DFT results

| compound | symmetry | method | formation energy from the elements [eV atom⁻¹] |
|---|---|---|---|
| InSn2Sb | R3m, No. 160 | DFT (r2SCAN) | -0.10 |
| Th4SeS3 | Cmmm | DFT (r2SCAN) | -1.96 |